KSnAs in P3m1 by DFT (PBEsol) => lowest optical phonon at the zone centre (negative if imaginary) 86.75 cm⁻¹, mean lattice thermal conductivity at 300 K 2.561 W/(m K), lattice thermal conductivity across the c axis at 300 K 3.023 W/(m K), lattice thermal conductivity along the c axis at 300 K 1.637 W/(m K), mean lattice thermal conductivity at 300 K with a single isotope of each element 2.593 W/(m K)
V5Co in P4/mmm by DFT (PBEsol) => lowest optical phonon at the zone centre (negative if imaginary) 98.31 cm⁻¹